{"formula": "Mn4B2S6O25", "sg": "P-3, #147", "case": "(10-11) surface plane, terminated by O (out of MnO3), with half a layer of O, S, MnO2 (out of MnO3) and O beneath", "xc": "r²SCAN+U", "outer atoms move out from slab middle (O) [Å]": -0.07}
{"formula": "wurtzite-derived ZnTiN2", "case": "(100) surface plane, ZnTiN2-terminated, with ZnTiN2 beneath", "xc": "r²SCAN", "outer atoms move out from slab middle (N) [Å]": -0.06, "outer atoms move out from slab middle (Ti) [Å]": -0.03, "outer atoms move out from slab middle (Zn) [Å]": -0.39}